DFT results

With HSE06 hybrid DFT, we obtain for LaPdIn2Si (Imm2) a cell volume of 221.0 Å³, a number of atoms in the cell of 10 and a volume per atom of 22.10 Å³.
With r2SCAN+D3(BJ), we obtain for C2H6Mg (P21/c) a cell volume (Z = 4) of 299.3 Å³.
Calculations on LaAgO2 (R-3m, rhombohedral) with PBE+D3(BJ) yield a cell volume (hexagonal axes, 12 atoms) of 235.0 Å³ and a volume per atom of 19.58 Å³.
With optB88-vdW, we obtain for ZrWN2 (R-3m) a cell volume (hexagonal axes, 12 atoms) of 132.5 Å³.
Calculations on alpha-Bi2O3 (P21/c, monoclinic) with r2SCAN0 yield a cell volume (Z = 4) of 333.8 Å³ and a volume per atom of 16.69 Å³.
Calculations on CaY2O4 (Pnma, orthorhombic) with r2SCAN meta-GGA yield a cell volume of 386.1 Å³ and a number of formula units Z of 4.
Calculations on DyFe3B2 (P6/mmm, hexagonal) with r2SCAN meta-GGA (remark: doubtful) yield a cell volume (Z = 1) of 68.10 Å³.
Calculations on Bi2O2Se (I4/mmm, tetragonal) with rVV10 yield a cell volume of 195.4 Å³ and a number of atoms in the cell of 10.
Calculations on BaCu2MnCl8 (C2/m, monoclinic) with r2SCAN+U+rVV10 yield a cell volume (24 atoms) of 608.9 Å³ and a volume per atom of 25.37 Å³.
With r2SCAN+rVV10, we obtain for Ni5Al6 (Immm, orthorhombic) a cell volume (22 atoms) of 273.6 Å³.
Calculations on KGa3Cl8 (C2/m) with r2SCAN+rVV10 yield a cell volume (Z = 2) of 697.2 Å³.
Calculations on rutile NiF2 with GGA-PBE yield a cell volume of 68.94 Å³, a number of atoms in the cell of 6 and a volume per atom of 11.49 Å³.
Calculations on MnCo5Ga2 (P4/mmm) with r2SCAN meta-GGA yield a cell volume of 92.96 Å³ and a number of atoms in the cell of 8.
With GGA-PBEsol, we obtain for TiAs2 (P6422, hexagonal) a cell volume of 143.8 Å³ and a number of formula units Z of 3.
With BEEF-vdW, we obtain for Na2HgBr3Cl (Amm2) a cell volume of 422.2 Å³ and a number of atoms in the cell of 14.
Calculations on Ti2CS (P63/mmc) with optB88-vdW yield a cell volume (Z = 2) of 100.7 Å³ and a volume per atom of 12.59 Å³.
Calculations on LiIrBi2O6 (R3, rhombohedral) with r2SCAN meta-GGA yield a cell volume (hexagonal axes) of 378.9 Å³ and a number of formula units Z of 3.
Calculations on SmRh3B2 (P6/mmm, hexagonal) with r2SCAN meta-GGA yield a cell volume (6 atoms) of 79.74 Å³.
Calculations on Sb (Fm-3m, cubic) with r2SCAN+D4 yield a cell volume of 106.6 Å³ and a number of atoms in the cell of 4.
With GGA-PBEsol, we obtain for ZnS (P63/mmc) a cell volume (4 atoms) of 63.88 Å³.
Calculations on NiRhF7 (P-1) with r2SCAN+U yield a cell volume (18 atoms) of 263.2 Å³ and a volume per atom of 14.62 Å³.
With SevenNet-0 (machine-learned potential), we obtain for In4TeSeS2 (Fmm2) a cell volume of 956.7 Å³, a number of formula units Z of 4 and a volume per atom of 29.90 Å³.
Calculations on AgGaOS (P21/c, monoclinic) with HSE06 hybrid DFT yield a cell volume of 299.9 Å³ and a number of formula units Z of 4.
With r2SCAN+U+rVV10, we obtain for MnNpBr6 (R-3) a cell volume (hexagonal axes, Z = 3) of 727.2 Å³.
With GGA-PBE, we obtain for Li4(PO4)Br (P4/nmm, tetragonal) a cell volume (Z = 2) of 235.8 Å³.
Calculations on B3 AlAs with DFT-LDA yield a cell volume (Z = 4) of 179.0 Å³.
With r2SCAN meta-GGA, we obtain for NiRhSb3Te (P21, monoclinic) a cell volume (12 atoms) of 258.0 Å³ and a volume per atom of 21.50 Å³.
Calculations on Ba2BiTaO6 (P4/mmm, tetragonal) with RPBE yield a cell volume of 169.9 Å³ and a number of atoms in the cell of 10.
Calculations on MnB2 (P6/mmm, hexagonal) with r2SCAN meta-GGA (remark: not the ground state; doubtful) yield a cell volume of 23.95 Å³ and a number of atoms in the cell of 3.
Calculations on PdPtAg2 (P63/mmc, hexagonal) with r2SCAN meta-GGA yield a cell volume (Z = 2) of 127.8 Å³.
With MACE-MPA-0 (machine-learned potential), we obtain for CoPd (P4/nmm) a cell volume (4 atoms) of 53.23 Å³ and a volume per atom of 13.31 Å³.
Calculations on C18H10S2 (P21/c, monoclinic) with r2SCAN+D3(BJ) yield a cell volume (Z = 2) of 616.0 Å³.